Calculated properties

Task: estimate the PBEsol+DMFT result for YNb$_{2}$Ru$_{3}$ in P4/mmm, no. 123.
Answer: linear specific heat coefficient γ 16.620 mJ/(mol K²)

Task: estimate the r²SCAN+rVV10 result for Y$_{6}$Sb$_{2}$PTe$_{3}$ in C2/m, no. 12.
Answer: convex hull distance ΔE$_{hull}$ 14 meV per atom, cohesive energy E$_{c}$ 5.18 eV per atom, total density of states (TDOS) at E$_{F}$ 0.32 per eV per atom, band-structure Sommerfeld coefficient γ$_{band}$ 9.1 mJ/(mol K²), D$_{calc}$ 5.84 g/cm³ and E$_{form}$ (SOC) -1.613 eV per atom

Task: estimate the PBEsol+DMFT result for SrNiCuZn in R3m.
Answer: linear specific heat coefficient γ 5.304 mJ/(mol K²)

Task: estimate the r²SCAN, harmonic, at constant volume result for ScTi$_{5}$N$_{4}$ in C2/m, no. 12.
Answer: C$_{v}$ (r2SCAN, harmonic, T = 298 K) 188 J/(mol K)